Compound & Space group & Case & Functional & Remark & Result \\
\hline
AlN & - & Ti on the Al site & HSE06 & - & zero phonon line (hole capture at charge 0) 3.53 eV; relaxation energy (hole capture at charge 0) 0.84 eV; mean phonon energy (hole capture at charge 0) 87 meV; lower bound on the Huang Rhys factor (hole capture at charge 0) 9.7; classical barrier to nonradiative capture (hole capture at charge 0) 2.15 eV; emission peak if radiative (hole capture at charge 0) 2.69 eV \\
crystalline W3YN4 electrode on a-HfSiO4, interfacial oxygen 2 nm⁻² & - & - & r2SCAN & a learned potential made the glass; this method failed its lab check & effective work function 5.195 eV \\
HfMo3O8 & P3m1, no. 156 & - & HSE06 & - & calculated band gap 1.92 eV \\
CsInBr3 & P-1 & (010) surface, 22.5 Å film & r2SCAN & - & surface electron affinity 2.87 eV \\